DFT results

DFT (r2SCAN) predicts that orthorhombic Al1 Ge1 (Imm2, No. 44) has an E above hull of 70 meV/atom, a cohesive energy of 3.67 eV/atom, a total density of states (TDOS) at E_F of 0.19 per eV per atom, a band-structure Sommerfeld coefficient γ_band of 0.90 mJ/(mol K²) and a density of 3.82 g/cm3.
DFT (r2SCAN) predicts that tetragonal Ga6 Sr1 Zn2 (P4/mmm, No. 123) has an E above hull of 125 meV/atom, a cohesive energy of 2.57 eV/atom, a total density of states (TDOS) at E_F of 0.30 per eV per atom, a band-structure Sommerfeld coefficient γ_band of 6.48 mJ/(mol K²) and a density of 6.02 g/cm3.